Simulation summary

Within DFT-PBEsol, RbCdClBr₂ (space group P2₁/m) (+1.5% (001) biaxial strain) is found to have a lowest zone-center optical phonon frequency (negative if imaginary) of 34.89 cm^-1, an ε_∞ (isotropic average) of 3.306 and a zero-frequency electronic refractive index (directional average) of 1.818.
Zn₂Ge (space group Fm-3m) was studied in WC, where its lowest zone-center optical phonon frequency (negative if imaginary) equals 164.1 cm^-1.
Within HISS, FeIr₇ (space group Fm-3m) (P = 20 GPa) (remark: not the ground state) is found to have a lowest zone-center optical phonon frequency (negative if imaginary) of 113.0 cm^-1.
ordered PtSe₁.₂Te₀.₈ (space group P3m1) (+0.75% [11-20] uniaxial strain) was studied in r²SCAN+D3(BJ), where its lowest zone-center optical phonon frequency (negative if imaginary) equals 21.96 cm^-1.
Within hybrid DFT (HSE06), BaPt₂Zn₂ (space group I4/mmm) (P = 3 GPa) is found to have a lowest zone-center optical phonon frequency (negative if imaginary) of 63.56 cm^-1.
Within DFT (r2SCAN), TaVSn₂ (space group I4mm) (P = 2 GPa) is found to have a lowest zone-center optical phonon frequency (negative if imaginary) of 68.75 cm^-1.
Within DFT (LDA), Mg₂AlSn (space group I4/mmm) is found to have a lowest zone-center optical phonon frequency (negative if imaginary) of 136.4 cm^-1.
Zr₄PtCu (space group Cmmm) was studied in DFT (r2SCAN), where its lowest zone-center optical phonon frequency (negative if imaginary) equals 53.86 cm^-1.
Within PBE0-1/3, Fr2TlGaCl6 (space group Fm-3m) is found to have a lowest zone-center optical phonon frequency (negative if imaginary) of 24.05 cm^-1.
Rb2TlInO4 (space group P2/m) (-2% biaxial strain in the (010) plane) was studied in r²SCAN+D3(BJ)-ATM, where its lowest zone-center optical phonon frequency (negative if imaginary) equals 80.30 cm^-1, its ε_∞ (isotropic average) equals 4.194 and its zero-frequency electronic refractive index (directional average) equals 2.048.
BaAs₂P (space group C2/m) was studied in MACE-MPA-0 (machine-learned potential), where its lowest zone-center optical phonon frequency (negative if imaginary) equals 52.07 cm^-1.
VFeRhPt (space group Pmmm) (+1% [001] uniaxial strain) was studied in DFT-PBEsol (remark: doubtful), where its lowest zone-center optical phonon frequency (negative if imaginary) equals 105.1 cm^-1.
Within SevenNet-l3i5 (machine-learned potential), AgMn₂GaTe₄ (space group I-42m) (at the lattice parameters of AgMn₂InTe₄) is found to have a lowest zone-center optical phonon frequency (negative if imaginary) of 44.81 cm^-1.
Within DFT (r2SCAN), Ba₃Zr₂PbO₉ (space group P-3m1) (-1.5% (0001) biaxial strain) is found to have a lowest zone-center optical phonon frequency (negative if imaginary) of 76.03 cm^-1, an ε_∞ (isotropic average) of 4.603, a zero-frequency electronic refractive index (directional average) of 2.146 and a birefringence Δn (n_e − n_o) of 0.017.
WNi₄ (space group I4/mmm) was studied in DFT (r2SCAN), where its lowest zone-center optical phonon frequency (negative if imaginary) equals 108.5 cm^-1.
B19 WIr (space group Pmma) (+1.6% biaxial strain in the (001) plane, other dimensions held) was studied in PET-OMat-S (machine-learned potential), where its lowest zone-center optical phonon frequency (negative if imaginary) equals 93.18 cm^-1.
ScInZnSe₃ (space group Cmcm) (+2% (010) biaxial strain) was studied in DFT-PBEsol, where its lowest zone-center optical phonon frequency (negative if imaginary) equals 19.80 cm^-1.
SrLa2Zn3Ag3 (space group P-62m) was studied in PET-OMat-S (machine-learned potential), where its lowest zone-center optical phonon frequency (negative if imaginary) equals 62.09 cm^-1.
Within BEEF-vdW, Ni₃Si (space group Pm-3m) is found to have a lowest zone-center optical phonon frequency (negative if imaginary) of 190.4 cm^-1.
CsLiTeO₄ (space group F-43m) was studied in SevenNet-l3i5 (machine-learned potential), where its lowest zone-center optical phonon frequency (negative if imaginary) equals -99.58 cm^-1.
Within HSE12, Cs2KCuF6 (space group Fm-3m) (-2.4% biaxial strain in the (111) plane) is found to have a lowest zone-center optical phonon frequency (negative if imaginary) of 62.75 cm^-1.
Within HSE06+D3, LaHBr2 (space group R3m) (on the lattice of LaHCl2) is found to have a lowest zone-center optical phonon frequency (negative if imaginary) of 107.6 cm^-1.
LiAlW₂O₈ (space group P-3m1) was studied in MACE-MPA-0 (machine-learned potential), where its lowest zone-center optical phonon frequency (negative if imaginary) equals -163.9 cm^-1.
Within DFT-PBEsol, Ti₄TaV₃Mn₂ (space group Amm2) (under uniaxial strain of +3% in the [100] direction, other dimensions fixed) is found to have a lowest zone-center optical phonon frequency (negative if imaginary) of 63.32 cm^-1.